DFT results

Nb4CH3S8 (space group R3m); vdW-DF3-opt2; volume of the unit cell (hexagonal axes) 870.7 Å³; number of atoms in the cell 48
orthorhombic Ca$_3$MgF$_8$ (space group Immm, No. 71); SevenNet-l3i5+D3(BJ) (machine-learned potential); volume of the unit cell (24 atoms) 353.3 Å³